* α-VO(TeO3) in P21/c, (010) surface, ending in O over V, Te and O: r2SCAN+U outer atoms move out from slab middle (O) 0.53 Å
* TiCoSi in P-62m: HISS lowest optical phonon at the zone centre (negative if imaginary) 81.82 cm⁻¹
* Fm-3m BaF2(111) on F-43m ZnTe(111)B, fit 2: r2SCAN+rVV10 with HSE06 band edges valence offset (film less substrate) -4.73 eV, conduction offset (film less substrate) 2.07 eV
* CrZnP2O7 in #2: r2SCAN+U elastic constant (C44) 39.4 GPa, elastic constant (C55) 62.5 GPa, elastic constant (C66) 73.3 GPa, elastic constant (C14) -0.6 GPa, elastic constant (C15) 34.9 GPa, elastic constant (C16) -8.6 GPa